* rhombohedral CaAgTeBr (space group R-3m, No. 166): r2SCAN + spin-orbit coupling valence spin splitting 0.00 meV, valence spin splitting coefficient α 0.00 eV Å, conduction spin splitting 0.00 meV, conduction spin splitting coefficient α 0.00 eV Å
* Cmcm ScSi(001) on Pmc21 AlGaN2(010) [wurtzite (10-10)]: r2SCAN+rVV10 (remark: this method failed a lab check: work of separation) work of separation 1.90 J/m²
* tetragonal Ta4V3Rh (space group P4/mmm, No. 123): r²SCAN mean Bader basin volume (Ta) 17.2 Å³, mean Bader basin volume (V) 12.2 Å³, mean Bader basin volume (Rh) 19.8 Å³
* YZnGe (space group P63/mmc): r2SCAN + spin-orbit coupling (remark: The undoped crystal's own electrons and holes change the coefficient by 10 μV/K or more up to 10²¹ per cm³ at 300 K, up to 10²¹ at 600 K and up to 10²¹ at 900 K, and the second set's often at heavier doping and lower temperature too. Those values, of which some even have their sign reversed, hang on the overlap, and on giving electrons and holes the same relaxation time. r2SCAN can close a real gap. HSE06 gives these bands no gap) undoped carriers of each sign (300 K) 1.2e+21 per cm³, undoped carriers of each sign (600 K) 1.3e+21 per cm³, undoped carriers of each sign (900 K) 1.3e+21 per cm³
* Rb4CdBr6 (space group R-3c), (10-11) surface, ending in half a plane of Cd over Br, from the bulk band edges: HSE surface ionization energy 7.5 eV
* Hf4AuGaC2 (space group P-6m2): r²SCAN formation energy -0.8 eV per atom
* orthorhombic Ag2SnGeS4 (space group Pmn2_1, No. 31), Sb_Sn center: r2SCAN with HSE06 band edges zero phonon line (hole capture at charge 0) 1.33 eV, relaxation energy (hole capture at charge 0) 0.60 eV, mean phonon energy (hole capture at charge 0) 19 meV, lower bound on the Huang Rhys factor (hole capture at charge 0) 32.2, classical barrier to nonradiative capture (hole capture at charge 0) 0.23 eV, emission peak if radiative (hole capture at charge 0) 0.74 eV
* cubic AuZn(100) on top of cubic CaO(100), coincidence cell 2: r2SCAN+rVV10 with HSE06 band edges (remark: this method failed a lab check: a barrier's change between two metals on one substrate) electron barrier 1.42 eV, hole barrier 3.89 eV
* cubic ZnAl2O4(110)/cubic CoAl2O4(110) heterointerface: r2SCAN+rVV10 with HSE06 band edges valence offset (film less substrate) -1.29 eV, conduction offset (film less substrate) -0.342 eV
* tetragonal La3RuPt2 (space group P4/mmm, No. 123): r²SCAN states at the Fermi level per eV per atom of its element (La 5d) 0.42, states at the Fermi level per eV per atom of its element (La 4f) 0.051, states at the Fermi level per eV per atom of its element (Ru 4d) 0.47, states at the Fermi level per eV per atom of its element (Pt 5d) 0.14
* monoclinic Ac2ZnRhO6 (space group P2_1/c, No. 14): r²SCAN nearest neighbours (Rh–O) 1.98 Å, nearest neighbours (Zn–O) 2.07 Å, nearest neighbours (Ac–O) 2.51 Å
* orthorhombic ScMoNi6 (space group Pmm2, No. 25): r²SCAN width of hyperbolic range 0.00 eV, mean interband ε2 from 800 to 2500 nm 53
* trigonal YCuTe2 (space group P3m1, No. 156), I_Te center, 1b position, fractional coordinates 1/3, 2/3, 0.75: r2SCAN+rVV10 with HSE06 band edges transition level above valence band (+1/0) 1.10 eV, transition level below conduction band (+1/0) 0.03 eV
* monoclinic Sc6As2PSe3 (space group C2/m, No. 12): r²SCAN electrons per atom (filled shells, Sc 3d) 1.9, band centre from the Fermi level (filled shells, Sc 3d) -3.28 eV, electrons per atom (filled shells, As 4s) 1.6, band centre from the Fermi level (filled shells, As 4s) -11.66 eV, electrons per atom (filled shells, As 4p) 4.1, band centre from the Fermi level (filled shells, As 4p) -3.47 eV
* orthorhombic InGaS3 (space group Cmc2_1, No. 36): PET-OMAD-S+D3(BJ) (machine-learned potential) highest zone-centre vibration of the computed cell 387.7 cm⁻¹
* monoclinic TlSrF5 (space group C2/c, No. 15): r²SCAN energy above hull 79 meV/atom, cohesive energy 4.11 eV/atom, density 4.84 g/cm³, formation energy with spin-orbit coupling -2.906 eV/atom